Formula  Space group  Method  Result
AgAl5  P-1  r²SCAN  energy above hull 33 meV/atom; cohesive energy 3.45 eV/atom; states at Fermi level 0.34 per eV per atom; unenhanced Sommerfeld coefficient 4.80 mJ/(mol K²); density 4.15 g/cm³
Mn3I7Br  P3m1  r2SCAN+U+rVV10  energy above hull 96 meV/atom; states at Fermi level 0.78 per eV per atom; unenhanced Sommerfeld coefficient 20.1 mJ/(mol K²); density 5.13 g/cm³; formation energy with spin-orbit coupling -0.657 eV/atom
cubic Bi1 Rh4 Y1  F-43m, cubic  r²SCAN  energy above hull 76 meV/atom; cohesive energy 5.08 eV/atom; states at Fermi level 0.48 per eV per atom; unenhanced Sommerfeld coefficient 6.84 mJ/(mol K²); density 11.18 g/cm³; formation energy with spin-orbit coupling -0.347 eV/atom
rhombohedral Fe2 Ge3  R-3c, rhombohedral  r²SCAN  energy above hull 243 meV/atom; cohesive energy 3.99 eV/atom; states at Fermi level 0.70 per eV per atom; unenhanced Sommerfeld coefficient 8.25 mJ/(mol K²); density 7.04 g/cm³
monoclinic Rh4 Sb3 Sn1  Pm, monoclinic  r²SCAN  energy above hull 0.0 meV/atom; cohesive energy 4.63 eV/atom; states at Fermi level 0.42 per eV per atom; unenhanced Sommerfeld coefficient 7.92 mJ/(mol K²); density 10.04 g/cm³; formation energy with spin-orbit coupling -0.541 eV/atom
tetragonal La2 Pt3 Rh1 Zn4  P-4m2, tetragonal  r²SCAN  energy above hull 20 meV/atom; cohesive energy 4.45 eV/atom; states at Fermi level 0.48 per eV per atom; unenhanced Sommerfeld coefficient 11.4 mJ/(mol K²); density 10.67 g/cm³; formation energy with spin-orbit coupling -0.812 eV/atom
rhombohedral Ag2 Cl6 Rh1  R-3, rhombohedral  r2SCAN+rVV10  energy above hull 24 meV/atom; cohesive energy 2.97 eV/atom; states at Fermi level 0.87 per eV per atom; unenhanced Sommerfeld coefficient 18.45 mJ/(mol K²); density 4.43 g/cm³
rhombohedral Pt7 Si2 Sr3  R-3m, rhombohedral  r²SCAN  energy above hull 0.0 meV/atom; cohesive energy 5.53 eV/atom; states at Fermi level 0.33 per eV per atom; unenhanced Sommerfeld coefficient 9.2 mJ/(mol K²); density 12.27 g/cm³; formation energy with spin-orbit coupling -0.953 eV/atom